[HSE06+D3] BiSbP2S2 in P1, No. 1: mean distance from Bi to its 2 nearest neighbours = 2.624 Å